Q: What does DFT (PBEsol) give for BaLu2Ag3 (space group #123)?
A: The conventional cell volume is 146.1 Å³ and the number of atoms in the cell is 6.

Q: What does SevenNet-l3i5 (machine-learned potential) give for spinel cadmium indate?
A: The conventional cell volume (56 atoms) is 810.9 Å³.

Task: estimate the r2SCAN meta-GGA result for Ba4MgZn3Al2 (space group #8).
Answer: conventional cell volume 625.5 Å³ and number of atoms in the cell 20

Task: estimate the DFT (PBE) result for Li3Al2 (space group #166).
Answer: conventional cell volume (hexagonal axes, 15 atoms) 242.2 Å³ and volume per atom 16.15 Å³

Task: estimate the r2SCAN meta-GGA result for Co3Cu2Be2Ga2 (space group #139).
Answer: conventional cell volume (18 atoms) 189.5 Å³

Q: What does DFT-LDA give for pilsenite (Bi4Te3) (space group R-3m)?
A: The conventional cell volume (hexagonal axes) is 691.1 Å³ and the number of atoms in the cell is 21.

Task: estimate the r2SCAN+rVV10 result for AgCuHgZnBr6 (space group C2).
Answer: conventional cell volume 565.6 Å³ and number of formula units Z 2

Q: What does PBE+D3 give for In2Ga2Se3Te (space group P3m1)?
A: The conventional cell volume is 231.5 Å³ and the number of atoms in the cell is 8.

Q: What does MACE-MPA-0 (machine-learned potential) give for Ir8Ni3 (space group #12)?
A: The conventional cell volume (22 atoms) is 299.5 Å³ and the volume per atom is 13.61 Å³.

Task: estimate the DFT (PBE) result for LiCuMn3S4 (space group #50).
Answer: conventional cell volume 358.0 Å³ and number of atoms in the cell 18

Q: What does r2SCAN meta-GGA give for Ta3Ti3CN2 (space group P3m1)?
A: The conventional cell volume is 117.0 Å³ and the number of atoms in the cell is 9.

Q: What does r2SCAN meta-GGA give for TiMoPt2Al4 (space group #25)?
A: The conventional cell volume (8 atoms) is 122.6 Å³.

Q: What does DFT (PBEsol) give for Cs4TiSnCl12 (space group #123)?
A: The conventional cell volume is 537.2 Å³ and the number of formula units Z is 1.

Task: estimate the r2SCAN+rVV10 result for RbAcSnS3 (space group P21/m).
Answer: conventional cell volume (12 atoms) 403.6 Å³

Q: What does r2SCAN meta-GGA give for ZrTaW2C4 (space group C2/m)?
A: The conventional cell volume (Z = 2) is 178.9 Å³.

Q: What does DFT (PBEsol) give for Tl3VSe4 (space group #217)?
A: The conventional cell volume (Z = 2) is 447.4 Å³.

Task: estimate the DFT (PBEsol) result for Co2Cu3Fe3 (space group #6).
Answer: conventional cell volume 88.27 Å³ and number of formula units Z 1

Task: estimate the SCAN result for cubic Laves phase ZrZn2.
Answer: conventional cell volume (24 atoms) 390.5 Å³ and volume per atom 16.27 Å³

Q: What does SevenNet-0 (machine-learned potential) give for Fe6GeSi (space group P4/mmm)?
A: The conventional cell volume (8 atoms) is 93.90 Å³.

Task: estimate the r2SCAN+rVV10 result for Gd3O2Cl5 (space group P21/m).
Answer: conventional cell volume 393.0 Å³ and number of formula units Z 2

Q: What does HSE12s+SOC give for CaIn (space group #221)?
A: The conventional cell volume is 57.87 Å³ and the number of atoms in the cell is 2.

Task: estimate the r2SCANh result for MnSn7O16 (space group R-3).
Answer: conventional cell volume (hexagonal axes, 72 atoms) 764.6 Å³

Task: estimate the rVV10 result for Bi2S2Te (space group #12).
Answer: conventional cell volume 297.7 Å³, number of atoms in the cell 10 and volume per atom 29.77 Å³

Q: What does r2SCAN meta-GGA give for ScTaO4 (space group P-4m2)?
A: The conventional cell volume is 63.45 Å³, the number of formula units Z is 1 and the volume per atom is 10.57 Å³.